Calculated properties

formula  symmetry  case  theory  result
Ag₂GeO₄  Fddd, orthorhombic  -  r2SCAN  E_above_hull 75 meV per atom; cohesive energy 3.79 eV/atom; ρ_calc 6.45 g/cm^3
Ti6Fe7Al16  Fm-3m  -  r2SCAN  mean Bader charge on titanium atoms 1.14 e; mean Bader charge on iron atoms -3.15 e; mean Bader charge on aluminum atoms 0.95 e
ScInCrF6  C2  -  r2SCAN+U and HSE06  stiffness coefficient c11 47.4 GPa; stiffness coefficient c12 27.8 GPa; stiffness coefficient c13 16.4 GPa; stiffness coefficient c22 53.3 GPa; stiffness coefficient c23 17.3 GPa; stiffness coefficient c33 23.6 GPa
SiHTe  C2/m, monoclinic  -  r2SCAN+rVV10  heat of formation 0.00 eV/atom
Hg₂Tl₂RbCsS₄  P2, monoclinic  (001) biaxial strain, ε = +1%  r2SCAN  cell volume per atom 35.4 Å^3/atom
Fe₄Y₂Si₃Ge  Amm2, orthorhombic  (001) biaxial strain, ε = -2.4%  WC  calculated energy band gap 0.00 eV
In₅Te₆  C2/m, monoclinic  -  r2SCAN+rVV10  heat of formation -0.41 eV/atom
PdSb₂/GaAs(001) Schottky junction  -  -  r2SCAN  specific interfacial energy 0.94 J/m²